Mn4GaGe3 (R3) by r2SCAN → energy above hull 90 meV/atom, cohesive energy 3.51 eV/atom, states at Fermi level 0.56 per eV per atom, unenhanced Sommerfeld coefficient 10.56 mJ/(mol K²), density 7.28 g/cm³
hexagonal UPdSn (P6$_{3}$/mmc) by r2SCAN → energy above hull 0.0 meV/atom, cohesive energy 4.83 eV/atom, states at Fermi level 0.46 per eV per atom, unenhanced Sommerfeld coefficient 3.24 mJ/(mol K²), density 12.26 g/cm³, formation energy with spin-orbit coupling -0.537 eV/atom [experiment: Sommerfeld coefficient = 4.29 mJ/(mol K²) (CaIn2 type, low-temperature C/T, lowest T or extrapolated to 0 K)]
monoclinic TlNiTc$_{2}$O$_{8}$ (C2/m) by r2SCAN+U → energy above hull 57 meV/atom, states at Fermi level 0.33 per eV per atom, unenhanced Sommerfeld coefficient 9.2 mJ/(mol K²), density 4.91 g/cm³, formation energy with spin-orbit coupling -1.468 eV/atom
tetragonal TiNbMoGa (P4mm) by r2SCAN → energy above hull 27 meV/atom, cohesive energy 5.25 eV/atom, states at Fermi level 0.38 per eV per atom, unenhanced Sommerfeld coefficient 3.56 mJ/(mol K²), density 7.88 g/cm³
monoclinic LaNi$_{3}$CuAl (P2/m) by r2SCAN → energy above hull 22 meV/atom, cohesive energy 4.60 eV/atom, states at Fermi level 0.70 per eV per atom, unenhanced Sommerfeld coefficient 9.90 mJ/(mol K²), density 7.46 g/cm³
orthorhombic Sr$_{3}$In$_{2}$Bi$_{3}$ (Cmcm) by r2SCAN+rVV10 → energy above hull 123 meV/atom, cohesive energy 3.04 eV/atom, states at Fermi level 0.21 per eV per atom, unenhanced Sommerfeld coefficient 4.08 mJ/(mol K²), density 6.89 g/cm³, formation energy with spin-orbit coupling -0.688 eV/atom
monoclinic La$_{3}$Ga$_{4}$Ge$_{2}$ (C2/m) by r2SCAN → energy above hull 0.0 meV/atom, cohesive energy 4.29 eV/atom, states at Fermi level 0.32 per eV per atom, unenhanced Sommerfeld coefficient 6.93 mJ/(mol K²), density 6.59 g/cm³
Ni2HfGe (Cmcm) by r2SCAN → energy above hull 69 meV/atom, cohesive energy 5.47 eV/atom, states at Fermi level 0.58 per eV per atom, unenhanced Sommerfeld coefficient 5.44 mJ/(mol K²), density 10.93 g/cm³, formation energy with spin-orbit coupling -0.581 eV/atom
Pt2AgIn2 (P4/mbm) by r2SCAN → energy above hull 79 meV/atom, cohesive energy 4.23 eV/atom, states at Fermi level 0.30 per eV per atom, unenhanced Sommerfeld coefficient 3.60 mJ/(mol K²), density 13.04 g/cm³, formation energy with spin-orbit coupling -0.387 eV/atom
monoclinic Ba$_{4}$Mg$_{3}$Zn$_{2}$ (C2/m) by r2SCAN → energy above hull 46 meV/atom, cohesive energy 1.89 eV/atom, states at Fermi level 0.65 per eV per atom, unenhanced Sommerfeld coefficient 13.68 mJ/(mol K²), density 3.70 g/cm³
Sc2MgHfP4 (P2/m) by r2SCAN → energy above hull 44 meV/atom, cohesive energy 5.07 eV/atom, states at Fermi level 0.11 per eV per atom, unenhanced Sommerfeld coefficient 2.16 mJ/(mol K²), density 4.63 g/cm³, formation energy with spin-orbit coupling -1.359 eV/atom
hexagonal Y$_{2}$Ru$_{3}$Ir (P6$_{3}$/mmc) by r2SCAN → energy above hull 0.0 meV/atom, cohesive energy 6.19 eV/atom, states at Fermi level 0.80 per eV per atom, unenhanced Sommerfeld coefficient 11.34 mJ/(mol K²), density 10.56 g/cm³, formation energy with spin-orbit coupling -0.482 eV/atom
monoclinic Mg$_{5}$Zn$_{2}$Ga$_{5}$ (C2/m) by r2SCAN → energy above hull 67 meV/atom, cohesive energy 2.24 eV/atom, states at Fermi level 0.34 per eV per atom, unenhanced Sommerfeld coefficient 9.6 mJ/(mol K²), density 4.52 g/cm³
Ba2Pt6BP (R-3m) by r2SCAN → energy above hull 77 meV/atom, cohesive energy 5.51 eV/atom, states at Fermi level 0.37 per eV per atom, unenhanced Sommerfeld coefficient 8.6 mJ/(mol K²), density 12.98 g/cm³, formation energy with spin-orbit coupling -0.693 eV/atom
Sr2GaSnP (P21/m, no. 11) by r2SCAN+rVV10 → energy above hull 22 meV/atom, cohesive energy 3.69 eV/atom, states at Fermi level 0.03 per eV per atom, unenhanced Sommerfeld coefficient 0.35 mJ/(mol K²), density 4.34 g/cm³, formation energy with spin-orbit coupling -0.908 eV/atom
LaNiCN (P4/nmm) by r2SCAN → energy above hull 171 meV/atom, cohesive energy 5.86 eV/atom, states at Fermi level 0.33 per eV per atom, unenhanced Sommerfeld coefficient 3.16 mJ/(mol K²), density 7.42 g/cm³
orthorhombic Eu$_{4}$PdPt$_{3}$ (Pmm2) by r2SCAN → energy above hull 1 meV/atom, cohesive energy 4.70 eV/atom, states at Fermi level 1.21 per eV per atom, unenhanced Sommerfeld coefficient 22.80 mJ/(mol K²), density 11.08 g/cm³, formation energy with spin-orbit coupling -0.941 eV/atom
Pd3InSn2 (P21/m) by r2SCAN → energy above hull 75 meV/atom, cohesive energy 3.99 eV/atom, states at Fermi level 0.28 per eV per atom, unenhanced Sommerfeld coefficient 3.96 mJ/(mol K²), density 9.47 g/cm³, formation energy with spin-orbit coupling -0.447 eV/atom
Fe2VGa (Fm-3m) by r2SCAN → energy above hull 16 meV/atom, cohesive energy 4.37 eV/atom, states at Fermi level 0.35 per eV per atom, unenhanced Sommerfeld coefficient 3.28 mJ/(mol K²), density 7.93 g/cm³
orthorhombic Mg$_{8}$RhIn$_{2}$ (Immm) by r2SCAN → energy above hull 19 meV/atom, cohesive energy 2.37 eV/atom, states at Fermi level 0.29 per eV per atom, unenhanced Sommerfeld coefficient 7.5 mJ/(mol K²), density 3.77 g/cm³
NbNiRuZn (F-43m) by r2SCAN → energy above hull 72 meV/atom, cohesive energy 4.95 eV/atom, states at Fermi level 0.63 per eV per atom, unenhanced Sommerfeld coefficient 5.96 mJ/(mol K²), density 9.50 g/cm³
orthorhombic La$_{2}$Ni$_{4}$Ga$_{5}$ (Fmmm) by r2SCAN → energy above hull 55 meV/atom, cohesive energy 4.24 eV/atom, states at Fermi level 0.43 per eV per atom, unenhanced Sommerfeld coefficient 11.1 mJ/(mol K²), density 7.58 g/cm³
RhRuO4 (Cmmm) by r2SCAN → energy above hull 0.0 meV/atom, cohesive energy 4.95 eV/atom, states at Fermi level 0.24 per eV per atom, unenhanced Sommerfeld coefficient 3.42 mJ/(mol K²), density 7.13 g/cm³
tetragonal Li$_{2}$Mg$_{2}$Rh$_{2}$InGa (P$\bar{4}$m2) by r2SCAN → energy above hull 14 meV/atom, cohesive energy 3.35 eV/atom, states at Fermi level 0.40 per eV per atom, unenhanced Sommerfeld coefficient 7.52 mJ/(mol K²), density 6.12 g/cm³
tetragonal IrAuIn$_{4}$ (P4/mmm) by r2SCAN → energy above hull 0.0 meV/atom, cohesive energy 3.67 eV/atom, states at Fermi level 0.46 per eV per atom, unenhanced Sommerfeld coefficient 6.54 mJ/(mol K²), density 10.49 g/cm³, formation energy with spin-orbit coupling -0.320 eV/atom
tetragonal CaCu$_{2}$In$_{9}$ (I4$_{1}$/amd) by r2SCAN → energy above hull 138 meV/atom, cohesive energy 2.67 eV/atom, states at Fermi level 0.33 per eV per atom, unenhanced Sommerfeld coefficient 9.4 mJ/(mol K²), density 6.83 g/cm³
La6Sb3Te2Se (C2/m) by r2SCAN+rVV10 → energy above hull 14 meV/atom, cohesive energy 5.23 eV/atom, states at Fermi level 0.41 per eV per atom, unenhanced Sommerfeld coefficient 11.6 mJ/(mol K²), density 6.36 g/cm³, formation energy with spin-orbit coupling -1.776 eV/atom
CaPdSi (Imm2) by r2SCAN → energy above hull 24 meV/atom, cohesive energy 4.42 eV/atom, states at Fermi level 0.38 per eV per atom, unenhanced Sommerfeld coefficient 2.73 mJ/(mol K²), density 5.09 g/cm³
orthorhombic SrCaCuAs$_{2}$ (Cmc2$_{1}$) by r2SCAN → energy above hull 92 meV/atom, cohesive energy 3.70 eV/atom, states at Fermi level 0.56 per eV per atom, unenhanced Sommerfeld coefficient 6.65 mJ/(mol K²), density 4.65 g/cm³
monoclinic CuMnSnTe$_{3}$ (P2$_{1}$/m) by r2SCAN+rVV10 → energy above hull 53 meV/atom, cohesive energy 3.36 eV/atom, states at Fermi level 0.31 per eV per atom, unenhanced Sommerfeld coefficient 4.38 mJ/(mol K²), density 6.45 g/cm³, formation energy with spin-orbit coupling -0.261 eV/atom
orthorhombic Ru$_{4}$Al$_{3}$P (Pmmm) by r2SCAN → energy above hull 10 meV/atom, cohesive energy 5.62 eV/atom, states at Fermi level 0.44 per eV per atom, unenhanced Sommerfeld coefficient 8.32 mJ/(mol K²), density 8.30 g/cm³
tetragonal ScTiGe (I4/mmm) by r2SCAN → energy above hull 17 meV/atom, cohesive energy 4.98 eV/atom, states at Fermi level 0.52 per eV per atom, unenhanced Sommerfeld coefficient 3.66 mJ/(mol K²), density 4.90 g/cm³